Computed values

CaSO4 (space group P21/c) by a learned potential, harmonic, on a structure that the potential relaxed and DFT didn't → vibrational entropy at 298 K from a machine-learning potential 113.4 J/(mol K); vs experimental value: CaSO4 (insoluble anhydrite, Cmcm): standard entropy 106.7 J/(mol K) (298.15 K)